Computed values

r2SCAN+rVV10 gives Ba5PbP2 (space group I4/mcm) a V_zz(Pb) of -10.6 ×10²¹ V/m², a Pb quadrupolar asymmetry parameter η_Q of 0.00, a V_zz(P) of 0.90 ×10²¹ V/m² and a P quadrupolar asymmetry parameter η_Q of 0.29.